RbCuF4 (space group Cmcm, No. 63) | DFT (r2SCAN) | ρ: 3.98 g/cm3 | decomposition energy ΔEd (compound minus competing phases): 16 meV per atom | E_coh: 3.55 eV/atom
YAcOs4P4 (space group P4/mmm) | DFT (r2SCAN) | ρ: 11.45 g/cm3 | decomposition energy ΔEd (compound minus competing phases): 53 meV per atom | E_coh: 6.22 eV/atom | density of states at the Fermi energy: 0.36 per eV per atom
Gd2CI2 (space group P-3m1) | r2SCAN+rVV10 | ρ: 6.96 g/cm3 | decomposition energy ΔEd (compound minus competing phases): 50 meV per atom | E_coh: 4.97 eV/atom
Ba2YTaO6 (space group Fm-3m) | DFT (PBE) | ρ: 6.90 g/cm3 | decomposition energy ΔEd (compound minus competing phases): -51 meV per atom | E_coh: 6.66 eV/atom
SrRu2Ge2 (space group Fddd, No. 70) | DFT (r2SCAN) | ρ: 7.05 g/cm3 | E_coh: 4.98 eV/atom | density of states at the Fermi energy: 0.20 per eV per atom
LiScTiO4 (space group Pmc21) | DFT (r2SCAN) | ρ: 3.60 g/cm3 | decomposition energy ΔEd (compound minus competing phases): 33 meV per atom | E_coh: 6.37 eV/atom
Rb2Pt (space group P63/mmc) | DFT (r2SCAN) | ρ: 6.01 g/cm3 | E_coh: 2.39 eV/atom
CsNa2Au3S3 (space group Pmma, No. 51) | DFT (PBEsol) | ρ: 6.07 g/cm3
Pb6MoO6(BO3)2 (space group Cmcm, No. 63) | r2SCAN+rVV10 | ρ: 7.63 g/cm3 | decomposition energy ΔEd (compound minus competing phases): -8 meV per atom | E_coh: 5.24 eV/atom; vs observed: Pb6MoO6(BO3)2 (phase not stated): density = 7.546 g/cm³ (X-ray density, X-ray structure determination)
CrVMoO6 (space group Pmn21, No. 31) | r2SCAN+U | ρ: 5.26 g/cm3 | decomposition energy ΔEd (compound minus competing phases): 3 meV per atom
thorium monoselenide (space group P-6m2, No. 187) | DFT (r2SCAN) | ρ: 9.48 g/cm3 | E_coh: 5.88 eV/atom | density of states at the Fermi energy: 0.575 per eV per atom; vs observed: ThSe (NaCl type, Fm-3m): density = 10.18 g/cm³ (X-ray density, X-ray diffraction)
Tl2BaGeTe4 (space group I-42m) | r2SCAN+rVV10 | ρ: 6.84 g/cm3 | E_coh: 3.32 eV/atom
BaSi3P2S4 (space group P1, No. 1) | r2SCAN+rVV10 | ρ: 3.10 g/cm3 | E_coh: 4.48 eV/atom
CsPdH3 (space group P63/mmc, No. 194) | DFT (r2SCAN) | ρ: 4.44 g/cm3 | decomposition energy ΔEd (compound minus competing phases): 35 meV per atom | E_coh: 2.60 eV/atom | density of states at the Fermi energy: 0.07 per eV per atom
UMoTcSb (space group F-43m, No. 216) | DFT (PBE) | ρ: 12.30 g/cm3 | decomposition energy ΔEd (compound minus competing phases): 220 meV per atom | E_coh: 5.46 eV/atom | density of states at the Fermi energy: 1.33 per eV per atom
KNaLi12S7 (space group I4mm, No. 107) | r2SCAN+rVV10 | ρ: 1.78 g/cm3 | decomposition energy ΔEd (compound minus competing phases): 11 meV per atom | E_coh: 3.53 eV/atom
Rb2Ag2GeS4 (space group Fddd, No. 70) | r2SCAN+rVV10 | ρ: 4.20 g/cm3 | decomposition energy ΔEd (compound minus competing phases): -13 meV per atom | E_coh: 3.51 eV/atom; vs observed: Rb2Ag2GeS4 (monoclinic): density = 4.159 g/cm³ (X-ray density)
CaNiSn (space group P4/nmm, No. 129) | DFT (r2SCAN) | ρ: 5.38 g/cm3 | density of states at the Fermi energy: 0.71 per eV per atom
Ra2SiO4 (space group Pnma, No. 62) | DFT (r2SCAN) | ρ: 7.52 g/cm3 | decomposition energy ΔEd (compound minus competing phases): -86 meV per atom | E_coh: 5.87 eV/atom
thorium monoxide (space group Fm-3m, No. 225) | DFT (r2SCAN) | ρ: 12.55 g/cm3 | decomposition energy ΔEd (compound minus competing phases): 336 meV per atom | E_coh: 7.20 eV/atom | density of states at the Fermi energy: 0.39 per eV per atom
PbCl2 (space group P4/nmm), no spin | r2SCAN+rVV10 | ρ: 5.96 g/cm3 | E_coh: 3.31 eV/atom; vs observed: PbCl2 (Pnma): cohesive energy = 797.8 kJ/mol (298 K); PbCl2 (cotunnite, Pnma): density = 5.85 g/cm³
CsGaF4 (space group P4/mmm) | DFT (r2SCAN) | ρ: 4.76 g/cm3 | decomposition energy ΔEd (compound minus competing phases): -8 meV per atom | E_coh: 4.20 eV/atom
paraelectric lithium niobate | DFT (r2SCAN) | ρ: 4.62 g/cm3 | E_coh: 6.07 eV/atom; vs observed: LiNbO3 (R3c): density = 4700 kg/m³ (single crystal, trigonal 3m)
Cd3PCl3 (space group P-3m1, No. 164) | r2SCAN+rVV10 | ρ: 4.40 g/cm3 | decomposition energy ΔEd (compound minus competing phases): 4 meV per atom | E_coh: 2.61 eV/atom; vs observed: Cd3PCl3 (trigonal, P-3): density = 4.4 g/cm³ (powder, measured density)